Computed values

## ScTiNb (#129)
r²SCAN results
ΔH$_{f}$: 0.06 eV atom⁻¹

## Co$_{2}$Pd$_{3}$ (#166)
r²SCAN with spin–orbit coupling results
orbital magnetic moment of cobalt with spins along c: 0.087 Bohr magnetons
orbital magnetic moment of cobalt with spins along the a axis: 0.080 Bohr magnetons

## CuAl$_{2}$(211) on a SrIn$_{2}$O$_{4}$(100) substrate
r²SCAN+rVV10 results
remark: this method failed a lab check: work of separation
W$_{sep}$: 2.45 J/m²

## Ba$_{2}$Mg$_{2}$PBiO (#8)
LDA results
remark: doubtful: it includes the strain energy of another functional's geometry
ΔH$_{f}$: -1.51 eV atom⁻¹

## V$_{4}$Ir$_{6}$AlIn (#139)
PET-OMat-S (machine-learned potential) results
remark: doubtful: the cell and its end members may not have kept one structure
alloy formation enthalpy from the P4/mmm parent compounds V$_{2}$Ir$_{3}$Al and V$_{2}$Ir$_{3}$In: 34.62 meV per atom

## RhCuTe4 (P2/m)
r²SCAN results
V/N: 25.8 Å³ per atom

## Ca$_{2}$ScSbO$_{6}$ (#14)
r²SCAN results
position of the strongest Raman peak: 750 cm⁻¹
percentage share of the strongest Raman line in the spectrum's area: 29
scattering efficiency of the most intense Raman band: 89 ×10⁻⁹ per cm per sr
total Raman scattering efficiency: 300 ×10⁻⁹ per cm per sr
isotropic average of the electronic dielectric tensor: 3.89

## Ba2Mg3Zn4 (Cmce)
r²SCAN results
absorptive part of the interband relative permittivity at 0.5 eV: 108
absorptive part of the interband relative permittivity at 0.75 eV: 76
absorptive part of the interband relative permittivity at 1 eV: 47
absorptive part of the interband relative permittivity at 1.25 eV: 30
absorptive part of the interband relative permittivity at 1.5 eV: 24
absorptive part of the interband relative permittivity at 2 eV: 13

## RbPrSe$_{2}$(0001) on a Bi$_{2}$O$_{2}$Se(101) substrate
r²SCAN+rVV10 results
W$_{sep}$: 0.25 J/m²
smallest cross-interface atomic separation: 2.82 Å

## wurtzite InAs (#186), H$_\text{i}$ center
r²SCAN+rVV10 with HSE06 band edges results
trap level E$_{t}$ − E$_{v}$ (+/0): 0.46 eV
trap depth E$_{c}$ − E$_{t}$ (+/0): 0.00 eV

## ordered InSb$_{0.75}$As$_{0.25}$ (#215)
r²SCAN+rVV10 results
B$_{0}$: 49 GPa

## HfMnGe (Pnma)
r²SCAN with spin–orbit coupling results
magnetic anisotropy constant K: 0.70 MJ/m³
magneto-crystalline anisotropy energy E$_{MCA}$: 0.22 meV per magnetic atom

## Ba3Sr2LaTe6 (C2/m)
r²SCAN+rVV10 results
d$_{NN}$(La–Te): 3.27 Å
d$_{NN}$(Sr–Te): 3.32 Å
d$_{NN}$(Ba–Te): 3.45 Å

## ordered Hg$_{0.5}$Zn$_{0.5}$S (#122)
HSE06 with spin–orbit coupling results
relaxation-time-normalized electrical conductivity of the undoped crystal parallel to the a axis at 900 K: 0.00025 ×10¹⁸ per Ω m s
undoped electrical conductivity over relaxation time along the c axis at 900 K: 0.00024 ×10¹⁸ per Ω m s

## KEuHgSb (#216)
r²SCAN+rVV10 results
calculated energy band gap: 0.41 eV

## NbRu(101) on a BeSiN$_{2}$(010) substrate
r²SCAN+rVV10 results
smallest cross-interface atomic separation: 2.01 Å
interface dipole (ID): -0.11 eV